Computed values

According to r2SCAN+rVV10, Hf<sub>2</sub>TiSiO<sub>8</sub> in I-4 has a magnetic moment of 0.00 μB/formula unit.
According to r²SCAN, Pd<sub>3</sub>B in Pnma has a net magnetic moment of 0.00 μB/formula unit.
According to r²SCAN, Mg2Te3O8 in C2/c has a net magnetic moment of 0.00 μB per formula unit.
At the r²SCAN level, Li<sub>3</sub>Pd in Fm-3m shows a magnetic moment of 0.00 μB per formula unit.